DFT results

compound & symmetry & system & theory & electron work function [eV] \\
\hline
hexagonal La6In2Al(10-10) & P-62m & 7.3 Å thick layer & PBEsol & 3.1 \\
rhombohedral CaAu3Al7(10-11) & R-3c & outermost layer Al, subsurface AuAl & r²SCAN & 4.0 \\